First-principles data

We ran PET-MAD-S 1.6 (machine-learned potential) on SrPbSO6 (space group P312) and found that its unit-cell volume (9 atoms) is 120.7 Å³.
We ran EAM (force field) on Ni2AuAg (space group Pmm2) and found that its unit-cell volume (4 atoms) is 57.59 Å³.